Computed values

r²SCAN+D3(BJ) gives C3H5NS2 in P-1 (at 3 GPa) a mean electron effective mass of 2.20 electron masses.